Crystal & Space group & System & Functional & Remark & Highest Γ-point phonon frequency [1/cm] \\
\hline
ordered InP$_{0.75}$Sb$_{0.25}$ & Amm2, orthorhombic & +0.75% (100) biaxial strain & PET-MAD-S 1.6 (machine-learned potential) & without LO-TO splitting & 303 \\
B2Cl3I3 & P-6 & at 1 GPa & rVV10 & without LO-TO splitting & 880 \\
Ag$_{2}$BeGeTe$_{3}$Se & P1 & (001) plane strained biaxially by +1.5% & r2SCAN meta-GGA & without LO-TO splitting & 455 \\
Sc$_{3}$PdGa$_{2}$ & P4/mmm, tetragonal & - & DFT (PBEsol) & without LO-TO splitting & 255 \\
Ga$_{3}$AsTeSe$_{2}$ & Cm, monoclinic & - & r²SCAN+rVV10 & without LO-TO splitting & 289 \\
YPt$_{2}$Pd & P4/mmm, tetragonal & - & HSE06 hybrid DFT & without LO-TO splitting & 190 \\
KBa$_{4}$Bi$_{3}$O & I4/mcm, tetragonal & - & r²SCAN+rVV10 & without LO-TO splitting & 293 \\
Ir$_{3}$Zn & Cmmm, orthorhombic & - & DFT (PBEsol) & without LO-TO splitting & 217 \\
inverse spinel NiGa$_{2}$O$_{4}$ & Imma, orthorhombic & - & r²SCAN+U & without LO-TO splitting & 727 \\
TiGeO$_{4}$ & P2/c, monoclinic & - & r2SCAN meta-GGA & without LO-TO splitting & 808 \\
Ba$_{2}$GeF$_{8}$ & C2/m, monoclinic & - & PET-MAD-S 1.6 (machine-learned potential) & without LO-TO splitting & 644 \\
Zn2NiSeO6 & C2/c & - & r²SCAN+U & without LO-TO splitting & 730 \\
VGeO$_{4}$ & I$\bar{4}$, tetragonal & - & HSE06 hybrid DFT & without LO-TO splitting & 966 \\
In$_{4}$BP$_{4}$As & I$\bar{4}$m2, tetragonal & P = 1 GPa & PET-OMAD-S (machine-learned potential) & without LO-TO splitting & 553 \\
ordered MgSe$_{0.4}$Te$_{0.6}$ & I$\bar{4}$m2, tetragonal & uniaxial strain ∥ [001]: +1.6% & DFT (PBEsol) & without LO-TO splitting & 299 \\
Cs$_{3}$ClBr$_{2}$ & P$\bar{3}$m1, trigonal & - & DFT (PBEsol) & without LO-TO splitting & 122 \\